First-principles data

crystal, symmetry, case, lab value, functional, remark, heat of formation [eV/atom]
MoCrRh6, "P4/mmm, tetragonal", -, -, DFT (r2SCAN), -, -0.2
thallous thiocarbonate (Tl2CS3), "C2/c, monoclinic", -, Tl2CS3 (phase not stated): formation enthalpy = -87.9 kJ/mol (298 K), r2SCAN+rVV10, -, -0.1
La2PNSe4, "P21, monoclinic", -, -, r2SCAN+rVV10, -, -1.5
SnSb2, P-3m1, -, -, DFT (PBEsol), -, 0.0
CuPd5As, "P4/mmm, tetragonal", -, -, hybrid DFT (HSE06), doubtful: it includes the strain energy of another functional's geometry, -0.4
K2PbNp3S8, "R3m, rhombohedral", -, -, r2SCAN+rVV10, -, -1.6
HfTa2Nb3Ga2, Pmm2, -, -, DFT (r2SCAN), -, -0.2
strontium zincate (SrZnO2), "P3121, trigonal", -, -, DFT (r2SCAN), -, -2.3
NbNiPt, Pmmm, 1 + 1 superlattice, -, DFT (r2SCAN), -, -0.5
manganese bismuth telluride (Bi2MnTe4), "R-3m, rhombohedral", -, -, "r2SCAN+rVV10, corrected for spin-orbit coupling", -, -0.3
Fe7GaAl4, "P-3m1, trigonal", -, -, DFT (r2SCAN), -, -0.2
BaAg2Al, Cmcm, -, -, mBEEF, doubtful: it includes the strain energy of another functional's geometry, -0.3
ScMnFe2C, "P4/mmm, tetragonal", -, -, DFT (r2SCAN), -, 0.0
Na2CoU2(C2O4)6·4H2O, "P-1, triclinic", -, -, r2SCAN+U, -, -1.6
ordered Ga0.5Al0.25In0.25Te0.125Se0.375S0.5, "Cm, monoclinic", -, -, rev-vdW-DF2, -, -0.6
indium(II) sulfide (InS), "C2/c, monoclinic", -, "InS (Pnnm): formation enthalpy = -32 kcal/mol, or -0.694 eV/atom (298 K)", DFT (r2SCAN), -, -0.6
Ge2TeI2, R-3m, -, -, HSE06+D3, -, -0.2
LiNi2O4, "Imma, orthorhombic", -, -, r2SCANh, -, -1.4
Ca2PdAuAs2, P-6m2, -, -, DFT (r2SCAN), -, -1.0
Ni2RhIr2, "Cm, monoclinic", -, -, r2SCAN+rVV10, -, 0.0
NaSc36As32Te8, "C2/m, monoclinic", -, -, r2SCAN+rVV10, -, -1.5
YPdAl4Ge2, "R-3m, rhombohedral", -, -, DFT (r2SCAN), -, -0.6
Sr3RhAu, P21/c, -, -, DFT (r2SCAN), -, -0.4
ZrSnSe2Te2, "P-3m1, trigonal", -, -, DFT (LDA), doubtful: it includes the strain energy of another functional's geometry, -0.7
Mg2Ge0.971C0.029, Fm-3m, random alloy, -, DFT (r2SCAN), -, -0.3
In4GaP2Sb3, R3m, -, -, DFT (r2SCAN), -, -0.2
MgYAuAg, "F-43m, cubic", -, -, DFT (LDA), -, -0.6
SrInN, "P4/nmm, tetragonal", -, -, DFT (r2SCAN), -, -0.6
ScCu2GaO4, P-3m1, -, -, DFT (LDA), -, -2.1
tantalum trisulphide (TaS3), "C2/m, monoclinic", -, -, r2SCAN+rVV10, -, -1.0
La2IBr2, "C2/m, monoclinic", -, -, r2SCAN+rVV10, -, -1.7
Sr2Pd4ZnAs3, "P-4m2, tetragonal", -, -, DFT (r2SCAN), -, -0.8